First-principles data

Q: What does r2SCAN give for Sc30Si19 in No. 162?
A: The unit cell volume is 958.4 Å³ and the number of formula units Z is 1.

Q: What does PBE+D3 give for β-quartz GeO2?
A: The unit cell volume (Z = 3) is 150.0 Å³.

Q: What does r2SCAN+U give for LaNiF7 in P21?
A: The unit cell volume is 253.8 Å³ and the number of atoms in the cell is 18.

Task: estimate the rSCAN result for Ge4SiSn5 in No. 160.
Answer: unit cell volume (hexagonal axes) 864.5 Å³ and number of formula units Z 3

Task: estimate the r2SCAN result for Na2O4Te in No. 12.
Answer: unit cell volume 174.0 Å³ and number of atoms in the cell 14

Task: estimate the r2SCAN result for ordered Hf0.5Ti0.5O2 in No. 11.
Answer: unit cell volume (12 atoms) 127.9 Å³

Task: estimate the r2SCAN result for C2CsCu in No. 131.
Answer: unit cell volume 223.8 Å³ and number of atoms in the cell 8

Task: estimate the r2SCAN result for AsCuGeTe in No. 31.
Answer: unit cell volume (8 atoms) 194.7 Å³

Q: What does MACE-MPA-0 (machine-learned potential) give for C5Si4V in No. 160?
A: The unit cell volume (hexagonal axes, Z = 3) is 323.8 Å³.

Task: estimate the PBEsol result for CuHfSi4Zr in No. 63.
Answer: unit cell volume 431.6 Å³, number of formula units Z 4 and volume per atom 15.42 Å³

Q: What does TM give for B2La2N2NiRh in No. 115?
A: The unit cell volume is 106.4 Å³ and the number of atoms in the cell is 8.

Task: estimate the r2SCAN result for C2LuTa in No. 166.
Answer: unit cell volume (hexagonal axes) 149.3 Å³ and number of formula units Z 3

Q: What does HSE06 give for Hg2WO4 in C2/c?
A: The unit cell volume is 470.1 Å³, the number of atoms in the cell is 28 and the volume per atom is 16.79 Å³.

Task: estimate the PET-OMat-S (machine-learned potential) result for Suzuki-type Cl8Li6V.
Answer: unit cell volume (60 atoms) 1099 Å³ and volume per atom 18.32 Å³

Q: What does PET-MAD-S 1.6 (machine-learned potential) give for MgO in Fm-3m?
A: The unit cell volume is 74.23 Å³ and the number of formula units Z is 4.

Task: estimate the r2SCAN result for O4Ru2Sr in No. 139.
Answer: unit cell volume 412.4 Å³ and number of formula units Z 4